When F₅K₂V (space group C2/m, No. 12) is calculated with PBE+U, the volume of the unit cell (32 atoms) is 515.5 Å³.
When AcFO₄S (space group C2/m, No. 12) is calculated with r2SCAN meta-GGA, the unit-cell volume is 476.6 Å³ and the number of formula units Z is 4.
When beta-InSe is calculated with PBE+D3, the cell volume is 243.1 Å³, the number of formula units Z is 4 and the volume per atom is 30.39 Å³.
We ran PBEsol+D3(BJ) on SiO2 (space group P6222) and found that its conventional cell volume (Z = 3) is 122.8 Å³.
When Ba3SrAu2O4Cl2 (space group Cm) is calculated with r2SCAN meta-GGA, the volume of the conventional unit cell (24 atoms) is 600.0 Å³ and the volume per atom is 25.00 Å³.
When ordered ZrPtSn₀.₂₅Ge₀.₂₅Si₀.₅ (space group Pm, No. 6) is calculated with PET-MAD-S 1.6 (machine-learned potential), the volume of the unit cell is 237.7 Å³, the number of atoms in the cell is 12 and the volume per atom is 19.81 Å³.
When Al₂GaP₃ (space group Imm2, No. 44) is calculated with HSE06 hybrid DFT, the cell volume (12 atoms) is 245.9 Å³ and the volume per atom is 20.49 Å³.
When Pb₂Pt (space group Pa3̄, No. 205) is calculated with DFT (PBE), the unit cell volume is 322.3 Å³ and the number of formula units Z is 4.
When Fe3Ni4Ga (space group I4/mmm) is calculated with r2SCAN meta-GGA, the volume of the conventional unit cell (Z = 2) is 182.9 Å³.
When Co₆Pt₅Ti (space group Cmmm, No. 65) is calculated with r2SCAN meta-GGA (remark: doubtful), the unit-cell volume (Z = 2) is 319.8 Å³.
When Re3Tc3MnB3 (space group P63mc) is calculated with r2SCAN meta-GGA, the conventional cell volume (Z = 2) is 231.6 Å³ and the volume per atom is 11.58 Å³.
We ran PET-OMat-S (machine-learned potential) on Ni₂Si₂Sm (space group I4/mmm, No. 139) and found that its unit cell volume is 154.2 Å³ and its number of formula units Z is 2.
When Cs8TlPb6BiO12 (space group R3) is calculated with HSE06 hybrid DFT, the cell volume V (hexagonal axes, Z = 3) is 2354 Å³.
We ran SevenNet-0 (machine-learned potential) on KLiO₆Ta₂ (space group R3, No. 146) and found that its cell volume (hexagonal axes) is 383.1 Å³ and its number of formula units Z is 3.
We ran r2SCAN meta-GGA on Mg₃O₁₂SrTlV₃ (space group Imma, No. 74) and found that its volume of the conventional unit cell is 1039 Å³, its number of atoms in the cell is 80 and its volume per atom is 12.99 Å³.
We ran r2SCAN meta-GGA on Al₂LaPt₂ (space group I4/mmm, No. 139) and found that its cell volume (Z = 2) is 196.9 Å³.